First-principles data

crystal, space group, theory, n_∞, clamped-ion dielectric permittivity ε(∞), refractive index at 589 nm, Δn(λ → ∞), Δn(589 nm), Abbe number
LaYO3, C2, r²SCAN shifted to the HSE06 gap, 1.92, 3.70, 1.96, 0.005, 0.005, 39